Longitudinal speed of sound, by material and method

Be (P63/mmc). In the lab it is 12678 m/s, or 12.678 km/s (hcp, polycrystal). Calculations give 13.27 km/s with DFT (PBEsol), 13.53 km/s with r2SCAN meta-GGA, 12.31 km/s with PET-OMat-S (machine-learned potential), 13.29 km/s with DFT (PBE) and 12.47 km/s with PET-OMAD-S (machine-learned potential).

TiBe12 (I4/mmm). Measurements give 11.6 km/s (ceramic, ultrasonic velocity) and 11.4 km/s. Calculations give 11.7 km/s with r2SCAN meta-GGA.

α-SnSe (Pnma). Experiment gives 2730 m/s, or 2.73 km/s (ultrasonic pulse echo) and 2717 m/s, or 2.717 km/s (α). Calculations give 3.06 km/s with r2SCAN+rVV10.

Te (P3121). Experiment gives 2610 m/s, or 2.61 km/s. Calculations give 3.191 km/s with DFT (PBEsol), 2.407 km/s with PET-MAD-S 1.6+D3(BJ) (machine-learned potential), 3.336 km/s with DFT-LDA, 3.623 km/s with DFT (PBE) and 2.315 km/s with r2SCAN meta-GGA.

α-NbO2 (I41/a). Experiment gives 7.877 km/s (tetragonal, 298 K, Hill average from single-crystal constants, ultrasonic pulse) and 7.832 km/s (tetragonal, 296 K, Hill average from single-crystal constants, ultrasonic pulse). Calculations give 7.35 km/s with BEEF-vdW, 7.95 km/s with HSE06 hybrid DFT, 7.81 km/s with r2SCAN meta-GGA, 7.53 km/s with DFT-LDA and 7.53 km/s with DFT (PBEsol).

hematite (Fe2O3). Measurements give 7.91 km/s (298 K), 7780 m/s, or 7.78 km/s (hematite, sample density 5.007 g/cm3), 7.901 km/s (hematite, polycrystal, 298 K, ultrasonic interferometry) and 7.9 km/s (α-corundum structure, polycrystal). Calculations give 8.05 km/s with r2SCAN+U.

Fe2TiO4 (Fd-3m). In the lab it is 5.68 km/s (spinel, polycrystal). Calculations give 6.614 km/s with PET-OMat-S (machine-learned potential) and 7.223 km/s with DFT (PBEsol).